Task: estimate the r2SCAN+DMFT at 600 K with a fixed double counting, paramagnetic result for Pd2CoSb [Fm-3m] (double counting: fixed, bands: r2scan, kelvin: 600).
Answer: paramagnet's gap by DMFT 0.0 eV, paramagnet's largest lasting local moment along one axis by DMFT 1.40 μB and largest instantaneous local moment along one axis by DMFT 1.76 μB

Q: What does r2SCAN give for tetragonal Ti₂FeCo [#123]?
A: The wavelength (dip in reflectance) is 460 nm and the reflectance (dip in reflectance) is 50 %.

Task: estimate the r2SCAN+U result for trigonal LiPuSnCl₆ [#163].
Answer: site moments (Pu) 4.72 μB

Q: What does r2SCAN give for hexagonal Zr₂NiSiP [#194]?
A: The permittivity at 633 nm (ε1) is 4.2 and the permittivity at 633 nm (ε2) is 17.